Compound, Symmetry, Theory, Remark, Result
Sb, Im-3m, r²SCAN+SOC, -, volume of the conventional unit cell 53.78 Å³; number of atoms in the cell 2; volume per atom 26.89 Å³
cubic Ba2FeRuO6, Fm-3m, GGA-PBEsol, -, unit cell volume (Z = 4) 502.7 Å³
tetragonal La2Hf2O5Se2, I4/mmm, r²SCAN+D3(BJ), -, volume of the unit cell (22 atoms) 404.7 Å³
α-quartz silicon(IV) oxide, -, PET-OMat-S (machine-learned potential), -, volume of the conventional unit cell (9 atoms) 119.7 Å³
Ba2ScNbO6, P4/mmm, r2SCAN meta-GGA, -, unit cell volume (10 atoms) 140.7 Å³; volume per atom 14.07 Å³
Lu3FeSb, Pm-3m, HSE06 hybrid DFT, -, unit-cell volume (5 atoms) 125.1 Å³
Pd3Zn2Al2, R-3m, GGA-PBEsol, -, volume of the unit cell (hexagonal axes) 314.9 Å³; number of atoms in the cell 21; volume per atom 15.00 Å³
trigonal Zn4B2S6O25, P-3, r2SCAN meta-GGA, -, volume of the conventional unit cell (37 atoms) 416.2 Å³
tetragonal KNaMg2As2, P4mm, r²SCAN+D4, -, unit-cell volume 148.8 Å³; number of formula units Z 1
La4O4TeSe, P2/m, GGA-PBEsol, -, unit-cell volume (Z = 1) 210.0 Å³
tetragonal Ca3PbCu4As4F4, I4mm, r2SCAN meta-GGA, -, cell volume 544.6 Å³; number of formula units Z 2
Ge3Si7, R3m, MACE-MPA-0 (machine-learned potential), -, volume of the conventional unit cell (hexagonal axes) 636.3 Å³; number of formula units Z 3
monoclinic Na2Cu2ZrS4, C2/m, SevenNet-0 (machine-learned potential), -, cell volume 338.6 Å³; number of atoms in the cell 18
orthorhombic SrPdNiAl5, Imm2, r2SCAN meta-GGA, -, unit-cell volume 290.4 Å³; number of formula units Z 2
InAl2BSb4, R3m, GGA-PBEsol, -, conventional cell volume (hexagonal axes) 662.8 Å³; number of formula units Z 3; volume per atom 27.62 Å³
CO2, P42/mnm, PET-OMAD-S (machine-learned potential), doubtful: it relaxed to a cell whose proportions differ from the given one's by over 8%, unit cell volume 62.19 Å³; number of atoms in the cell 6; volume per atom 10.37 Å³
tetragonal Zr2ReRh, P4/mmm, AM05, -, cell volume V 68.85 Å³; number of atoms in the cell 4
AgZn2GaO4, I222, MACE-MPA-0 (machine-learned potential), -, volume of the conventional unit cell (Z = 2) 211.3 Å³
MgPb4Se5, Immm, PET-MAD-S 1.6 (machine-learned potential), -, unit cell volume (Z = 2) 556.8 Å³
cubic Cr2Pt, Fd-3m, DFT-LDA, -, unit-cell volume (24 atoms) 290.8 Å³; volume per atom 12.12 Å³
triclinic TiGeSi2N4O2, P1, PET-OMAD-S (machine-learned potential), -, unit cell volume 134.9 Å³; number of formula units Z 1
TiO2, I4/mmm, DFT-LDA, -, volume of the unit cell (24 atoms) 275.8 Å³
rhombohedral Sc2Ga2AlN5, R3m, r2SCAN meta-GGA, -, cell volume V (hexagonal axes) 298.7 Å³; number of formula units Z 3
tetragonal ScAl2Si, I-4m2, MACE-MPA-0 (machine-learned potential), -, unit cell volume 130.9 Å³; number of atoms in the cell 8
TiSi3O8, P-4, SevenNet-0 (machine-learned potential), -, unit-cell volume (12 atoms) 218.9 Å³
trigonal CoPt2Ni9, P-3m1, r²SCAN+rVV10, -, unit cell volume 137.1 Å³; number of formula units Z 1; volume per atom 11.42 Å³
monoclinic Ag2Cd2I3Cl3, Cm, PBEsol+D3(BJ), -, unit cell volume 544.6 Å³; number of formula units Z 2; volume per atom 27.23 Å³
Sn4S5Se3, Cm, GGA-PBEsol, -, unit-cell volume (24 atoms) 584.5 Å³
tetragonal K3Bi5O12, I4mm, r2SCAN meta-GGA, -, volume of the conventional unit cell (Z = 2) 615.6 Å³
LiAgIn2Te4, I-4, GGA-PBEsol, -, conventional cell volume (16 atoms) 523.0 Å³; volume per atom 32.68 Å³
Tl3NbO4, I-42m, SevenNet-l3i5 (machine-learned potential), -, unit cell volume 380.8 Å³; number of atoms in the cell 16
AgAu3Hg2O8, P-1, MACE-MPA-0 (machine-learned potential), -, cell volume V 194.8 Å³; number of formula units Z 1